r²SCAN gives AgMn(PO4)2 (C2/m) a cell volume V (Z = 2) of 276.5 Å³.
r²SCAN gives CaMgSi (P4/nmm) a cell volume V of 139.8 Å³, a number of atoms in the cell of 6 and a volume per atom of 23.29 Å³.